First-principles data

Task: estimate the r2SCAN+rVV10 result for F3OSb in Cmc21, orthorhombic.
Answer: formation energy -2.17 eV/atom